Computed values

When SrLaS2F in #129 is calculated with vdW-DF-cx (remark: doubtful: the gap is so narrow that the bands may be inverted), the orientationally averaged effective hole mass (harmonic average) is 1.188 m0.
We ran vdW-DF-C09 on As2SSe2 in #166 (uniaxial strain ∥ [11-20]: +1.2%) (remark: doubtful) and found that its orientationally averaged effective hole mass (harmonic average) is 0.354 m0.
When In3Al2P4Sb in #160 is calculated with r²SCAN, the orientationally averaged effective hole mass (harmonic average) is 0.267 m0.
We ran r²SCAN on GaAlBSb3 in #9 (ordered P1 structure with 71% unlike-atom pairs) and found that its orientationally averaged effective hole mass (harmonic average) is 0.162 m0 and its ΔE vs. Cm order is -17.86 meV/atom.